Computed values

We ran r2SCAN+rVV10 on Pu₃TeCl₇ (No. 156) and found that its cell volume is 379.7 Å³ and its number of formula units Z is 1. We ran DFT-PBEsol on Nb4CN3 (Pmm2) and found that its cell volume is 86.18 Å³ and its number of atoms in the cell is 8. When BaLaSb (I4/mmm) is calculated with vdW-DF3-opt2, the cell volume (12 atoms) is 446.5 Å³. When Ti8CN4 (P-4m2) is calculated with DFT-r2SCAN, the cell volume (13 atoms) is 152.0 Å³ and the volume per atom is 11.69 Å³.